Computed values

LC-ωPBE gives BeZn3S4 (space group P-43m) (remark: doubtful: it includes the strain energy of another functional's geometry) an alloy formation enthalpy from the F-43m parent compounds ZnS and BeS of 20.38 meV per atom.